Ir2Pd3RuZn6 in #65 was studied in PBEsol, where its cell volume V equals 323.5 Å³, its number of formula units Z equals 2 and its volume per atom equals 13.48 Å³.
AlMg4Y5 in #123 was studied in r2SCAN, where its cell volume V (Z = 1) equals 267.9 Å³.
Within vdW-DF-cx, potassium trichlorocadmate in #221 is found to have a cell volume V (Z = 1) of 136.5 Å³.
Within PBEsol, Pt6ReZn in #123 is found to have a cell volume V of 117.5 Å³ and a number of atoms in the cell of 8.
rubidium germanium triiodide in #19 was studied in r²SCAN+rVV10, where its cell volume V (Z = 4) equals 763.6 Å³.
Within r2SCAN, Bi2Ge3O9 in #176 is found to have a cell volume V of 420.6 Å³ and a number of atoms in the cell of 28.
Within r2SCAN, N4Nb2RuTi in #164 is found to have a cell volume V (Z = 1) of 82.80 Å³.
BrMn2O6Sb3 in #13 was studied in r²SCAN+U+rVV10, where its cell volume V (Z = 4) equals 816.5 Å³.
Within HSE06, Hf4RhIn in P4/mmm is found to have a cell volume V (6 atoms) of 122.9 Å³.
Within r2SCAN, C5Nb2WZr2 in #166 is found to have a cell volume V (hexagonal axes, Z = 6) of 701.4 Å³.
Within r2SCAN, KPb3Pd5 in #123 is found to have a cell volume V (9 atoms) of 205.1 Å³.
In3La3Rh2 in #189 was studied in r2SCAN, where its cell volume V equals 205.3 Å³ and its number of formula units Z equals 1.
Within r²SCAN+rVV10, MoSTe in #187 is found to have a cell volume V (Z = 2) of 129.3 Å³ and a volume per atom of 21.55 Å³.
Pb4TeSSe2 in P4mm was studied in PET-MAD-S 1.6 (machine-learned potential), where its cell volume V (8 atoms) equals 245.7 Å³.
Pt3S5Se5Sn2 in #156 was studied in rev-vdW-DF2, where its cell volume V equals 319.8 Å³ and its number of formula units Z equals 1.
Ni3O in #182 was studied in PBE (remark: doubtful), where its cell volume V (8 atoms) equals 84.95 Å³.
Within PBE, B4ScTa in #47 is found to have a cell volume V of 56.54 Å³, a number of atoms in the cell of 6 and a volume per atom of 9.423 Å³.
Co2O4PbPd in #10 was studied in PET-MAD-S 1.6 (machine-learned potential), where its cell volume V equals 91.03 Å³, its number of formula units Z equals 1 and its volume per atom equals 11.38 Å³.
Hg3Mg2S6Se4Zn5 in #5 was studied in PBEsol, where its cell volume V equals 914.2 Å³, its number of formula units Z equals 2 and its volume per atom equals 22.86 Å³.
Within r2SCAN, La2PdPtGe6 in P4mm is found to have a cell volume V of 203.0 Å³, a number of formula units Z of 1 and a volume per atom of 20.30 Å³.
Within r2SCAN, dilead silicate in #8 is found to have a cell volume V (Z = 2) of 274.7 Å³.
Within PBEsol, Cu8GaGe2 in #71 is found to have a cell volume V (22 atoms) of 279.0 Å³.
hexagonal zirconium(II) oxide was studied in optPBE-vdW, where its cell volume V (Z = 3) equals 78.86 Å³.
Within PBEsol, MgCd2HgS4 in P3m1 is found to have a cell volume V of 195.4 Å³ and a number of atoms in the cell of 8.